First-principles data

DFT (r2SCAN) gives tetragonal TiWC$_{2}$ in I4$_{1}$/amd, no. 141 a unit cell volume (Z = 4) of 162.4 Å³. DFT (PBEsol) predicts that HfPbK₂Te₄ in P2/m has a unit cell volume (8 atoms) of 272.4 Å³ and a volume per atom of 34.05 Å³. rev-vdW-DF2 gives cubic Li$_{2}$RhIn in F$\bar{4}$3m, no. 216 a unit cell volume of 251.1 Å³ and a number of atoms in the cell of 16. MS2 gives Pd(IO3)2 in Pbca a unit cell volume of 564.1 Å³, a number of atoms in the cell of 36 and a volume per atom of 15.67 Å³.